Calculated properties

optB88-vdW run on COS (R3m) finished: harmonic mean of the directional hole effective masses = 3.498 m₀
HSE06+SOC run on Ga(IO3)3 (P63), mobile holes (h⁺) (remark: The holes are so heavy that they may hop rather than move in bands, which the calculation assumes) finished: Seebeck coefficient S at T = 900 K and doping concentration 1e+18 cm⁻³ = 861 uV/K, Seebeck coefficient S at T = 900 K and doping concentration 1e+19 cm⁻³ = 663 uV/K, Seebeck coefficient S at T = 900 K and doping concentration 1e+20 cm⁻³ = 464 uV/K, Seebeck coefficient S at T = 900 K and doping concentration 1e+21 cm⁻³ = 268 uV/K
WC run on LiLa2RuO6 (C2/m) (remark: doubtful: it includes the strain energy of another functional's geometry) finished: formation energy from the elements = -2.69 eV atom⁻¹
r2SCAN+D3(BJ)-ATM run on Hf3TiIr2Al16 (I4mm) finished: formation energy from the elements = -0.54 eV atom⁻¹
r2SCAN+rVV10 run on AgTeSe4 (P2/c) finished: maximum ρλ over the transport axes = 88.8 ×10⁻¹⁶ Ω m²
PET-OMAD-S (machine-learned potential) run on Ga4Al3P3Sb4 (R3m) finished: lowest Γ-point phonon frequency excluding acoustic modes (imaginary reported as negative) = 29.67 1/cm
r²SCAN run on AuAl (Pnma) finished: rms vibrational amplitude of gold along a single axis at T = 0 K = 0.035 Å, rms vibrational amplitude of aluminum along a single axis at T = 0 K = 0.054 Å
r²SCAN run on Y2Co15Cu2 (R-3m) finished: EFG Vzz (Y) = 4.34 ×10²¹ V/m², asymmetry parameter η of the Y EFG tensor = 0.00, EFG Vzz (Cu) = 1.62 ×10²¹ V/m², asymmetry parameter η of the Cu EFG tensor = 0.00, Cu quadrupolar coupling magnitude = 8.59 MHz, Cu NQR frequency ν_NQR (highest line) = 4.30 MHz